{"formula": "USbSe", "sg": "P4/nmm", "xc": "hybrid DFT (HSE06)", "magnetic moment per formula unit [μB]": 2.82}
{"formula": "orthorhombic Al1 B1 Na2 O4", "sg": "#33", "xc": "DFT (r2SCAN)", "magnetic moment per formula unit [μB]": 0.00}
{"formula": "CaAlCrO4", "sg": "Pnma", "xc": "DFT (r2SCAN)", "magnetic moment per formula unit [μB]": 0.00}
{"formula": "Co2NiPO7", "sg": "Cm", "xc": "DFT (r2SCAN)", "magnetic moment per formula unit [μB]": 0.00}
{"formula": "TiPtSe2Te2", "sg": "P-3m1", "xc": "hybrid DFT (HSE06)", "magnetic moment per formula unit [μB]": 0.15}
{"formula": "monoclinic Br1 Mn1 S2 Sb1", "sg": "#12", "xc": "DFT (LDA)", "remark": "other calculations of this phase find no net moment", "magnetic moment per formula unit [μB]": 5.0}
{"formula": "orthorhombic Co1 Mg1 Ni1", "sg": "#38", "xc": "DFT (r2SCAN)", "magnetic moment per formula unit [μB]": 1.99}
{"formula": "cubic Ba1 Bi1 Cr1 O6 Sr1", "sg": "#216", "xc": "LDA+U", "remark": "another spin order may be lower", "magnetic moment per formula unit [μB]": 1.14}
{"formula": "monoclinic Ca2 Mn3 O8", "sg": "#12", "xc": "r²SCAN+U", "remark": "the magnetic order is undecided", "magnetic moment per formula unit [μB]": 9.00}
{"formula": "monoclinic Ga2 Ta1 Te5", "sg": "#11", "xc": "r²SCAN+rVV10", "remark": "the magnetic order is undecided", "magnetic moment per formula unit [μB]": 0.21}
{"formula": "tetragonal Be2 S4 Si1", "sg": "#82", "xc": "DFT (r2SCAN)", "magnetic moment per formula unit [μB]": 0.00}
{"formula": "Cs2SrI4", "sg": "I4/mmm", "xc": "r²SCAN+rVV10", "magnetic moment per formula unit [μB]": 0.00}
{"formula": "monoclinic As1 Ni3 Si4 Zn1", "sg": "#15", "xc": "DFT (r2SCAN)", "magnetic moment per formula unit [μB]": 0.00}
{"formula": "hexagonal strontium hexagallate", "sg": "#194", "xc": "DFT (r2SCAN)", "magnetic moment per formula unit [μB]": 0.00}
{"formula": "triclinic Bi16 Lu15 O48 Re1", "sg": "#1", "xc": "DFT (r2SCAN)", "remark": "the magnetic order is undecided", "magnetic moment per formula unit [μB]": 2.00}
{"formula": "monoclinic Ag1 Co1 Ru6", "sg": "#10", "xc": "MS0", "remark": "another spin order may be lower", "magnetic moment per formula unit [μB]": 2.02}
{"formula": "hexagonal Mo2 N10 Ta7 Tl1", "sg": "#187", "xc": "r²SCAN+rVV10", "magnetic moment per formula unit [μB]": 0.00}
{"formula": "gamma-Cu3SbS3", "xc": "r²SCAN+rVV10", "magnetic moment per formula unit [μB]": 0.00}
{"formula": "CsMn2P2", "sg": "I4/mmm", "xc": "MS2", "remark": "other calculations of this phase find no net moment", "magnetic moment per formula unit [μB]": 3.98}
{"formula": "trigonal Co1 Ni1 Ru1", "sg": "#156", "xc": "v2-sregTM", "remark": "another spin order may be lower", "magnetic moment per formula unit [μB]": 2.39}
{"formula": "orthorhombic Cl1 K1 S2 Sn1", "sg": "#62", "xc": "DFT (r2SCAN)", "magnetic moment per formula unit [μB]": 0.00}
{"formula": "Ca4Au5Ge3", "sg": "Cm", "xc": "r²SCAN+rVV10", "magnetic moment per formula unit [μB]": 0.00}
{"formula": "D022 VPt3", "sg": "#139", "xc": "optPBE-vdW", "remark": "other calculations of this phase find no net moment", "magnetic moment per formula unit [μB]": 0.68}
{"formula": "Ra2PuO2(PO4)2", "sg": "C2/m", "xc": "DFT (r2SCAN)", "magnetic moment per formula unit [μB]": 2.00}
{"formula": "orthorhombic copper metasilicate", "sg": "#51", "xc": "TASK", "remark": "not the ground state", "magnetic moment per formula unit [μB]": 1.0}
{"formula": "tetragonal Ga1 V12", "sg": "#87", "xc": "DFT (PBE)", "magnetic moment per formula unit [μB]": 0.00}
{"formula": "monoclinic Ag1 Mn1 Na1 Te2", "sg": "#8", "xc": "mBJ", "magnetic moment per formula unit [μB]": 0.00}
{"formula": "tetragonal Ni9 Ta2 Zn1", "sg": "#123", "xc": "DFT (r2SCAN)", "magnetic moment per formula unit [μB]": 0.00}
{"formula": "Ba2BeF6", "sg": "I4/mmm", "xc": "r²SCAN0", "magnetic moment per formula unit [μB]": 0.00}
{"formula": "Pb2SnRuO6", "sg": "P4/mmm", "xc": "WC", "remark": "doubtful; another spin order may be lower", "magnetic moment per formula unit [μB]": 1.18}
{"formula": "cubic Co3 Ge1", "sg": "#225", "xc": "DFT (r2SCAN)", "magnetic moment per formula unit [μB]": 4.4}
{"formula": "orthorhombic Cs1 I7 Sb2", "sg": "#42", "xc": "r²SCAN+rVV10", "magnetic moment per formula unit [μB]": 0.00}